orthorhombic RuB2 by r²SCAN => phonon-limited resistivity at 300 K along the best direction in r2SCAN 23.01 μΩ cm, ratio of the highest to the lowest resistivity by direction in r2SCAN 1.69, phonon-limited resistivity at 77 K by Ziman's formula in r2SCAN 2.83 μΩ cm, rise of the phonon-limited resistivity with temperature at 300 K in r2SCAN 0.425 % per K, Drude lifetime of the electrons at 300 K in r2SCAN 13.0 fs, plasma energy in r2SCAN 3.65 eV
tetragonal SmPd4Ag5 in P4/mmm by r²SCAN => phonon-limited resistivity at 300 K along the best direction in r2SCAN 5.95 μΩ cm, ratio of the highest to the lowest resistivity by direction in r2SCAN 2.72, phonon-limited resistivity at 77 K by Ziman's formula in r2SCAN 1.43 μΩ cm, rise of the phonon-limited resistivity with temperature at 300 K in r2SCAN 0.349 % per K, Drude lifetime of the electrons at 300 K in r2SCAN 33.2 fs, plasma energy in r2SCAN 4.42 eV